DFT results

When corundum-type Mg4Ta2O9 (space group P-3c1, No. 165) (temperature: 300, bands: hse06, carriers: holes, doping: 19) is calculated with strained cells' levels (r2SCAN, without spin-orbit coupling), the DP constant for holes is 2.5 eV.